Computed values

MgTi4Fe2 (I4/mmm) was studied in r2SCAN, where its bulk modulus B0 equals 92 GPa. Cr2Te3 (P-31c) was studied in r2SCAN, where its bulk modulus B0 equals 45 GPa. Within r2SCAN, SrPd2Al3 (P6/mmm) is found to have a bulk modulus B0 of 98 GPa. Within r2SCAN+U, Li3Mn2Al3O8 (R-3m) is found to have a bulk modulus B0 of 159 GPa. Within r2SCAN, SnTa2O6 (C2/m) is found to have a bulk modulus B0 of 101 GPa. Lu2Ta3N4 (I4/mmm) was studied in r2SCAN, where its bulk modulus B0 equals 244 GPa. Within r2SCAN+U, Ba6Y2Co4O15 (P2/c) is found to have a bulk modulus B0 of 92 GPa. La2Pt3ZnGa4 (P-4m2) was studied in r2SCAN, where its bulk modulus B0 equals 117 GPa.